Simulation summary

Crystal; Symmetry; Functional; Theoretical E_g^dir [eV]
BaMo2O2(P2O7)2; P21/c; hybrid DFT (HSE06); 3.24